First-principles data

* Nd2TeS2 in P-3m1: r²SCAN+rVV10 elastic constant (C11) 93.2 GPa, elastic constant (C12) 57.0 GPa, elastic constant (C13) 46.4 GPa, elastic constant (C33) 87.4 GPa, elastic constant (C44) 37.9 GPa, elastic constant (C14) 6.2 GPa
* Mg2PdCu in P4/mmm: DFT-r2SCAN elastic constant (C11) 104 GPa, elastic constant (C12) 81.8 GPa, elastic constant (C13) 77.9 GPa, elastic constant (C33) 110 GPa, elastic constant (C44) 63.5 GPa, elastic constant (C66) 65.2 GPa
* indium tantalate in C2/m: DFT-r2SCAN elastic constant (C11) 242 GPa, elastic constant (C12) 141 GPa, elastic constant (C13) 124 GPa, elastic constant (C22) 318 GPa, elastic constant (C23) 96.7 GPa, elastic constant (C33) 306 GPa
* Ag2HgSiTe2Se2 in C2: r²SCAN+rVV10 elastic constant (C46) 2.5 GPa
* CaBi2Te4 in R-3m: r²SCAN+rVV10 elastic constant (C11) 68.5 GPa, elastic constant (C12) 19.2 GPa, elastic constant (C13) 19.9 GPa, elastic constant (C33) 36.8 GPa, elastic constant (C44) 20.3 GPa, elastic constant (C14) 9.7 GPa
* Ba2PtZn2 in C2/m: DFT-r2SCAN elastic constant (C46) 1.9 GPa
* MgScNb2N4 in P2/m: DFT-r2SCAN elastic constant (C46) 33.2 GPa
* SrIrZn2 in Cmcm: DFT-r2SCAN elastic constant (C44) 15.2 GPa, elastic constant (C55) 38.9 GPa, elastic constant (C66) 17.5 GPa
* CaYPd2Si4 in Amm2: DFT-r2SCAN elastic constant (C11) 172 GPa, elastic constant (C12) 62.1 GPa, elastic constant (C13) 110 GPa, elastic constant (C22) 145 GPa, elastic constant (C23) 84.5 GPa, elastic constant (C33) 169 GPa
* C14H20CoN10O8 in P-1: r²SCAN+rVV10 elastic constant (C45) 1.0 GPa, elastic constant (C46) 1.4 GPa, elastic constant (C56) -2.0 GPa
* TaNiAu in Imm2: DFT-r2SCAN elastic constant (C11) 244 GPa, elastic constant (C12) 225 GPa, elastic constant (C13) 162 GPa, elastic constant (C22) 254 GPa, elastic constant (C23) 191 GPa, elastic constant (C33) 331 GPa
* TaNb4Cu4Si4 in I4/m: DFT-r2SCAN elastic constant (C16) 4.6 GPa
* sodium tetrahydroxyborate in P21/c: r²SCAN+rVV10 elastic constant (C11) 59.1 GPa, elastic constant (C12) 23.9 GPa, elastic constant (C13) 23.6 GPa, elastic constant (C22) 46.7 GPa, elastic constant (C23) 19.5 GPa, elastic constant (C33) 56.3 GPa
* Ni3Ge in P63/mmc: DFT-r2SCAN elastic constant (C11) 338 GPa, elastic constant (C12) 157 GPa, elastic constant (C13) 144 GPa, elastic constant (C33) 370 GPa, elastic constant (C44) 47.8 GPa
* Y5PS5 in C2/m: DFT-r2SCAN elastic constant (C44) 34.9 GPa, elastic constant (C55) 63.0 GPa, elastic constant (C66) 37.3 GPa, elastic constant (C15) -17.4 GPa, elastic constant (C25) 2.0 GPa, elastic constant (C35) 20.3 GPa
* Rb5BrCl4 in C2/m: r²SCAN+rVV10 elastic constant (C44) 7.2 GPa, elastic constant (C55) 11.4 GPa, elastic constant (C66) 17.4 GPa, elastic constant (C15) -2.9 GPa, elastic constant (C25) -6.2 GPa, elastic constant (C35) 9.0 GPa
* CsZn4(BO3)3 in P2/c: DFT-r2SCAN elastic constant (C46) 8.1 GPa
* Rh(O2)F4 in P-1: r²SCAN+rVV10 elastic constant (C44) 3.7 GPa, elastic constant (C55) 7.3 GPa, elastic constant (C66) 14.9 GPa, elastic constant (C14) -0.8 GPa, elastic constant (C15) 1.1 GPa, elastic constant (C16) 0.4 GPa
* MnVSbO6 in Pbcn: r²SCAN+U elastic constant (C11) 226 GPa, elastic constant (C12) 96.9 GPa, elastic constant (C13) 119 GPa, elastic constant (C22) 207 GPa, elastic constant (C23) 106 GPa, elastic constant (C33) 312 GPa
* W2MoSi6 in C222: DFT-r2SCAN elastic constant (C44) 157 GPa, elastic constant (C55) 157 GPa, elastic constant (C66) 188 GPa
* CaPtAl2Si in I4mm: DFT-r2SCAN elastic constant (C11) 159 GPa, elastic constant (C12) 51.3 GPa, elastic constant (C13) 76.4 GPa, elastic constant (C33) 188 GPa, elastic constant (C44) 56.5 GPa, elastic constant (C66) 60.0 GPa
* BaAgCrSe3 in P21/m: DFT-r2SCAN elastic constant (C11) 67.2 GPa, elastic constant (C12) 30.6 GPa, elastic constant (C13) 40.8 GPa, elastic constant (C22) 100 GPa, elastic constant (C23) 35.1 GPa, elastic constant (C33) 85.5 GPa
* Sr2ZnBiAs in Cmc21: r²SCAN+rVV10 elastic constant (C11) 103 GPa, elastic constant (C12) 25.7 GPa, elastic constant (C13) 16.9 GPa, elastic constant (C22) 70.2 GPa, elastic constant (C23) 16.4 GPa, elastic constant (C33) 61.1 GPa
* YAg2Al2 in I4/mmm: DFT-r2SCAN elastic constant (C11) 117 GPa, elastic constant (C12) 62.2 GPa, elastic constant (C13) 77.5 GPa, elastic constant (C33) 123 GPa, elastic constant (C44) 39.6 GPa, elastic constant (C66) 34.2 GPa
* scandium aluminate in P21/m: DFT-r2SCAN elastic constant (C11) 241 GPa, elastic constant (C12) 96.7 GPa, elastic constant (C13) 114 GPa, elastic constant (C22) 279 GPa, elastic constant (C23) 123 GPa, elastic constant (C33) 258 GPa
* CH3CoNa3O7P2 in P21/m: r²SCAN+rVV10 elastic constant (C44) 29.7 GPa, elastic constant (C55) 19.7 GPa, elastic constant (C66) 26.8 GPa, elastic constant (C15) 1.4 GPa, elastic constant (C25) 1.9 GPa, elastic constant (C35) 10.2 GPa
* cerium niobate in I41/a: r²SCAN+U (remark: elastically unstable) elastic constant (C11) 205 GPa, elastic constant (C12) 124 GPa, elastic constant (C13) 70.9 GPa, elastic constant (C33) 169 GPa, elastic constant (C44) 34.7 GPa, elastic constant (C66) 30.1 GPa
* Rb4In2S5 in P-1: r²SCAN+rVV10 elastic constant (C44) 11.1 GPa, elastic constant (C55) 7.1 GPa, elastic constant (C66) 10.4 GPa, elastic constant (C14) -0.9 GPa, elastic constant (C15) 2.8 GPa, elastic constant (C16) 0.4 GPa
* GeSe2F5 in C2/m: r²SCAN+rVV10 elastic constant (C44) 19.3 GPa, elastic constant (C55) 13.3 GPa, elastic constant (C66) 18.0 GPa, elastic constant (C15) 1.4 GPa, elastic constant (C25) 11.4 GPa, elastic constant (C35) 15.1 GPa
* LaPd2SiP in I4mm: DFT-r2SCAN elastic constant (C11) 204 GPa, elastic constant (C12) 80.3 GPa, elastic constant (C13) 97.8 GPa, elastic constant (C33) 201 GPa, elastic constant (C44) 71.0 GPa, elastic constant (C66) 53.2 GPa
* MnPF in P-1: DFT-r2SCAN elastic constant (C45) -2.3 GPa, elastic constant (C46) 1.3 GPa, elastic constant (C56) -0.3 GPa
* SrPt5Si2 in Immm: DFT-r2SCAN elastic constant (C11) 229 GPa, elastic constant (C12) 119 GPa, elastic constant (C13) 119 GPa, elastic constant (C22) 349 GPa, elastic constant (C23) 115 GPa, elastic constant (C33) 207 GPa